DFT results

Calculations on Ti4Ni2Al5 (space group P2/m) with r2SCAN yield a unit cell volume of 168.5 Å³ and a number of formula units Z of 1.
Calculations on Ba3NiZn2 (space group Cmcm) with r2SCAN yield a unit cell volume (Z = 4) of 834.7 Å³.
Calculations on Os2AuZn4Ga (space group R-3m) with RPBE yield a unit cell volume (hexagonal axes) of 362.4 Å³ and a number of formula units Z of 3.
With PBEsol, we obtain for LiHf2Rh (space group Fm-3m) a unit cell volume of 270.7 Å³, a number of formula units Z of 4 and a volume per atom of 16.92 Å³.
Calculations on La5BiSe4 (space group I4/m) with PET-OMat-S (machine-learned potential) yield a unit cell volume of 603.6 Å³, a number of atoms in the cell of 20 and a volume per atom of 30.18 Å³.
With r2SCANh, we obtain for Ba2DyNbO6 (space group Fm-3m) a unit cell volume (Z = 4) of 601.6 Å³.
Calculations on V5Cr (space group Cmmm) with HSE06 yield a unit cell volume (Z = 2) of 152.5 Å³.
Calculations on half-Heusler yttrium platinum bismuthide with CHGNet 0.3.0+D3(BJ) (machine-learned potential) yield a unit cell volume (Z = 4) of 297.0 Å³ and a volume per atom of 24.75 Å³.
Calculations on Co4AlSi3 (space group Im-3m) with HSE06 yield a unit cell volume (16 atoms) of 169.2 Å³ and a volume per atom of 10.58 Å³.
With PBEsol, we obtain for Sr3Zn (space group P4/mmm) a unit cell volume of 157.2 Å³ and a number of formula units Z of 1.
Calculations on HfTi2AlB (space group P4/mmm) with r2SCAN+SOC yield a unit cell volume of 82.54 Å³ and a number of formula units Z of 1.
Calculations on CdHgZnTe3 (space group Imm2) with Stillinger-Weber (force field) yield a unit cell volume of 382.8 Å³, a number of formula units Z of 2 and a volume per atom of 31.90 Å³.